Computed values

lanthanum cobaltite (LaCoO3) in No. 2
functional: DFT (r2SCAN)
cohesive energy: 5.99 eV/atom

B4NpRe in No. 65
functional: DFT (r2SCAN)
cohesive energy: 6.69 eV/atom
states at Fermi level: 0.29 per eV per atom

Br5KLi4 in No. 9
functional: DFT (r2SCAN)
cohesive energy: 3.13 eV/atom

Ti2Zr in No. 191
functional: DFT (r2SCAN)
cohesive energy: 4.98 eV/atom